Crystal, Symmetry, Method, Result
Cr2TiSe4, #8, DFT-r2SCAN, volume of the conventional unit cell 284.3 Å³; number of atoms in the cell 14
Ag2BaSe2, I4/mmm, DFT-r2SCAN, volume of the unit cell 250.5 Å³; number of atoms in the cell 10
SrCoSi, #129, DFT-HSE06, unit-cell volume 136.1 Å³; number of formula units Z 2
MgAgAs-type LuPtSb, -, DFT-PBEsol, conventional cell volume 268.6 Å³; number of atoms in the cell 12; volume per atom 22.38 Å³